DFT results

- sillenite-type Bi$_{12}$SiO$_{20}$: HSE06 hybrid DFT computed minimum direct band gap 3.98 eV, ρ 9.02 g/cm^3, decomposition energy ΔE$_{d}$ (compound minus competing phases) 0 meV per atom [experiment: density = 9.21 g/cm³ (cubic, single crystal)]
- Ag2CdGeTe3S (space group Cm): HSE06 hybrid DFT computed minimum direct band gap 0.77 eV
- monoclinic W$_{2}$EuFrO$_{8}$ (space group C2/c): HSE06 hybrid DFT computed minimum direct band gap 2.68 eV
- monoclinic Ga$_{2}$ZnTe$_{2}$Se$_{2}$ (space group C2): HSE06 hybrid DFT computed minimum direct band gap 1.87 eV, computed band-gap energy (incl. SOC) 1.56 eV, computed smallest direct gap including spin–orbit coupling (SOC) 1.71 eV
- PbZnIn2O6 (space group R3): HSE06 hybrid DFT computed minimum direct band gap 1.88 eV, computed band-gap energy (incl. SOC) 1.88 eV, computed smallest direct gap including spin–orbit coupling (SOC) 1.88 eV
- tetragonal BiAsO$_{4}$ (space group I4$_{1}$/amd): r2SCAN meta-GGA computed minimum direct band gap 4.11 eV, computed band-gap energy (incl. SOC) 3.27 eV
- trigonal ordered Ge$_{0.75}$Si$_{0.25}$O$_{2}$ (space group P3$_{1}$21): HSE06 hybrid DFT computed minimum direct band gap 5.88 eV
- monoclinic HfAc$_{2}$Rb$_{2}$S$_{6}$ (space group C2/m): HSE06 hybrid DFT computed minimum direct band gap 3.42 eV, computed band-gap energy (incl. SOC) 3.36 eV, computed smallest direct gap including spin–orbit coupling (SOC) 3.41 eV
- rhombohedral PdLiF$_{6}$ (space group R$\bar{3}$): HSE06 hybrid DFT computed minimum direct band gap 1.31 eV
- trigonal Zn$_{2}$BaF$_{6}$ (space group P$\bar{3}$1m): HSE06 hybrid DFT computed minimum direct band gap 7.31 eV, computed band-gap energy (incl. SOC) 7.12 eV
- orthorhombic Be$_{2}$PoTe (space group Pna2$_{1}$): HSE06+D3 computed minimum direct band gap 2.55 eV, computed band-gap energy (incl. SOC) 1.91 eV, ρ 6.58 g/cm^3
- Ba5Au2O8 (space group I4/mmm): r2SCAN meta-GGA computed minimum direct band gap 1.67 eV, computed band-gap energy (incl. SOC) 1.67 eV